1. B5NAs2Sb2 [R3m, no. 160]: MACE-MPA-0 (machine-learned potential) volume of the conventional unit cell (hexagonal axes) 435.9 Å³, number of formula units Z 3, volume per atom 14.53 Å³
2. MoTe2 [P-6m2, no. 187]: rVV10 unit cell volume (9 atoms) 246.0 Å³